Computed values

InAlCo4Fe2 in P4/nmm, no. 129 by r²SCAN => unit cell volume 195.3 Å³, number of atoms in the cell 16, volume per atom 12.21 Å³
Al5Bi3O12 in Ia-3d, no. 230 by r²SCAN => unit cell volume (160 atoms) 1846 Å³
GeSn3O8 in P-4m2, no. 115 by GGA-PBEsol => unit cell volume 155.6 Å³, number of formula units Z 1
zinc-blende GaAs in F-43m by RPBE => unit cell volume (8 atoms) 197.4 Å³
Ba3As2Sb in P-62m, no. 189 by PET-OMat-S (machine-learned potential) => unit cell volume (Z = 2) 474.5 Å³
Bi2BaS4 in Pnma, no. 62 by HSE06 => unit cell volume 764.4 Å³, number of atoms in the cell 28
Co6WTa in P4/mmm, no. 123 by r²SCAN => unit cell volume (8 atoms) 91.84 Å³, volume per atom 11.48 Å³
SnZnCu4 in F-43m, no. 216 by r²SCAN => unit cell volume (Z = 4) 330.1 Å³, volume per atom 13.76 Å³
AlAs in Pbam, no. 55 by r2SCAN+rVV10 => unit cell volume (Z = 8) 370.4 Å³, volume per atom 23.15 Å³
Ti2Ta4Al2C5 in R-3m by r²SCAN => unit cell volume (hexagonal axes) 485.5 Å³, number of atoms in the cell 39
AlAg2BSe4 in I-4, no. 82 by r2SCANh => unit cell volume (Z = 2) 348.3 Å³
AuTa36Si17C18 in P-6m2, no. 187 by r²SCAN => unit cell volume (Z = 1) 992.2 Å³, volume per atom 13.78 Å³
PbGeO4 in Cmmm by SevenNet-l3i5+D3(BJ) (machine-learned potential) => unit cell volume (Z = 2) 143.4 Å³
V2Mo2O11 in P1 by r2SCAN+rVV10 => unit cell volume 382.2 Å³, number of formula units Z 2
CoFeMg9Ca in P-6m2, no. 187 by MACE-MPA-0 (machine-learned potential) => unit cell volume 258.0 Å³, number of atoms in the cell 12
CoCuSe2 in Cm, no. 8 by r²SCAN => unit cell volume 163.3 Å³, number of formula units Z 2
Ir2Ta5B12 in R3m, no. 160 by GGA-PBE => unit cell volume (hexagonal axes, Z = 3) 558.6 Å³
ThBa2O4 in I4/mmm, no. 139 by r²SCAN => unit cell volume (Z = 2) 283.2 Å³, volume per atom 20.23 Å³
Ta2Ti2C3 in P-1, no. 2 by r²SCAN => unit cell volume (7 atoms) 84.27 Å³, volume per atom 12.04 Å³
Sn7Se5Te2 in R-3m by PET-MAD-S 1.6 (machine-learned potential) => unit cell volume (hexagonal axes) 1210 Å³, number of atoms in the cell 42
orthorhombic Mo3Y2O12 in Pbcn, no. 60 by r²SCAN => unit cell volume 1419 Å³, number of atoms in the cell 68
Fe4Ni in Fmmm by GGA-PBEsol => unit cell volume 216.7 Å³, number of formula units Z 4, volume per atom 10.84 Å³
IrAgF8 in P4212, no. 90 by GGA-PBE => unit cell volume (20 atoms) 445.6 Å³
IrKCs2O6 in Fm-3m, no. 225 by r²SCAN => unit cell volume (40 atoms) 726.0 Å³
KSbTe2 in R-3m by r2SCAN+rVV10 => unit cell volume (hexagonal axes) 420.6 Å³, number of formula units Z 3
FeAsSe in Pmn21, no. 31 by r²SCAN => unit cell volume (6 atoms) 97.62 Å³
SnHgCa2 in Fm-3m, no. 225 by r²SCAN => unit cell volume 447.8 Å³, number of atoms in the cell 16, volume per atom 27.99 Å³
NaSi3BO8 in P-1, no. 2 by rev-vdW-DF2 => unit cell volume (26 atoms) 297.7 Å³, volume per atom 11.45 Å³
A15 Nb3Te by r2SCAN+rVV10 => unit cell volume (Z = 2) 147.5 Å³, volume per atom 18.44 Å³
Ni2IrTa3 in P4/mmm, no. 123 by HSE06 => unit cell volume 88.02 Å³, number of atoms in the cell 6
InCuTeS in I212121, no. 24 by r2SCAN+rVV10 => unit cell volume (16 atoms) 402.4 Å³
LaAsIn2O6 in P-3m1, no. 164 by GGA-PBEsol => unit cell volume (Z = 1) 143.8 Å³, volume per atom 14.38 Å³